crystal & space group & theory & average nearest-neighbor distance around Se (CN = 3) [Å] & average nearest-neighbor distance around S (CN = 3) [Å] \\
\hline
Ge4Se3S & Pm & r2SCAN+rVV10 & 2.555 & 2.446 \\